* WMn2B4 (Immm): DFT (PBE) magnetic moment per formula unit 3.46 μB
* Ca2H4Ru (Cmcm): DFT (r2SCAN) magnetic moment per formula unit 0.00 μB
* InN5W2 (Cccm): DFT (r2SCAN) magnetic moment per formula unit 0.00 μB
* MnNiSTe (P3m1): DFT (PBE) (remark: doubtful; another spin order may be lower) magnetic moment per formula unit 3.08 μB
* CaK4O12Pu3 (Im-3m): r2SCAN+U magnetic moment per formula unit 6.0 μB
* Magnéli phase O49W18: r2SCAN+rVV10 magnetic moment per formula unit 0.00 μB
* CoLuO7TeTl (Imma): r2SCAN+U magnetic moment per formula unit 0.00 μB
* AsBrCd2 (I-42d): r2SCAN+rVV10 magnetic moment per formula unit 0.00 μB
* Ca2PtRhO6 (C2/m): DFT (r2SCAN) magnetic moment per formula unit 0.00 μB
* Al11BiN24Sc12 (Pm): hybrid DFT (HSE06) magnetic moment per formula unit 0.00 μB
* Li2MgMn3O8 (R-3m): hybrid DFT (HSE06) (remark: other calculations of this phase find no net moment) magnetic moment per formula unit 9.00 μB
* Li4Sr3Ti2N6 (C2/m): DFT (r2SCAN) magnetic moment per formula unit 0.00 μB
* NdNi2O4 (I41/a): DFT (PBE) (remark: 4f moments left out) magnetic moment per formula unit 1.00 μB
* VMo3Rh6 (P21/m): DFT (r2SCAN) magnetic moment per formula unit 0.67 μB
* FeGdNi2 (R-3m): DFT (r2SCAN) magnetic moment per formula unit 3.95 μB
* AlInTe3 (Cm): r2SCAN+rVV10 magnetic moment per formula unit 0.00 μB
* AsCrSeZn (P3m1): DFT (r2SCAN) magnetic moment per formula unit 3.03 μB
* La2Ni3Zn (R-3m): revTPSS magnetic moment per formula unit 0.00 μB
* Cr4O9Sr5 (I-4m2): DFT (r2SCAN) magnetic moment per formula unit 0.00 μB
* CdCl2O2Pb2 (C2/m): hybrid DFT (HSE06) magnetic moment per formula unit 0.00 μB
* Ge3Mg2O8 (P63mc): DFT (r2SCAN) magnetic moment per formula unit 0.00 μB
* AgCu3V4O12 (Im-3): DFT (r2SCAN) magnetic moment per formula unit 0.00 μB
* Al2NiTi (I4/mmm): DFT (PBEsol) magnetic moment per formula unit 0.02 μB
* AgGaS2Se2Zn2 (Cm): r2SCAN+rVV10 magnetic moment per formula unit 0.00 μB
* Mo2N (P63/mmc): DFT (r2SCAN) magnetic moment per formula unit 0.00 μB
* Zr3Al3C5 (R3m): DFT (r2SCAN) magnetic moment per formula unit 0.00 μB
* Pt2ScTi (C2): DFT (r2SCAN) magnetic moment per formula unit 0.00 μB
* GaSbSi (P-42m): r2SCAN+rVV10 magnetic moment per formula unit 0.00 μB
* SbSiTe3 (R-3): SCAN magnetic moment per formula unit 0.00 μB
* Au3Cs2 (Cmce): r2SCAN+rVV10 magnetic moment per formula unit 0.00 μB
* cubic EuHfO3: DFT (r2SCAN) magnetic moment per formula unit 7.0 μB
* Li2S4SnTi (Cm): DFT (r2SCAN) magnetic moment per formula unit 0.00 μB